Computed values

Crystal & Space group & Functional & Remark & Result \\
\hline
NiPtS$_{2}$ & Pmmm, No. 47 & r2SCAN & - & magnetic moment 0.00 μB/formula unit \\
CoNi$_{8}$Cu$_{6}$ & P-3m1, No. 164 & r2SCAN & the magnetic order is undecided & magnetic moment per formula unit 7.52 μB \\
AuCrF7 & P21 & r2SCAN+U+rVV10 & the magnetic order is undecided & total spin moment 2.00 μB/formula unit \\
BiTiS$_{2}$ & R-3m, No. 166 & r2SCAN & - & total magnetic moment 0.00 μB per formula unit \\
Cr$_{2}$Zn$_{2}$Al$_{7}$ & C2/m, No. 12 & r2SCAN & - & net magnetic moment 0.00 μB per formula unit \\
FrAlHBr$_{3}$ & P2$_{1}$/c, No. 14 & HSE06+D3 & - & magnetic moment 0.00 μB per formula unit \\
Ag$_{2}$ZnGeSe$_{2}$S$_{2}$ & Pmn2$_{1}$, No. 31 & r2SCAN & - & net magnetic moment 0.00 μB/formula unit \\
CaPt5Zn2 & I4/mmm & r2SCAN & - & net magnetic moment 0.00 μB/formula unit \\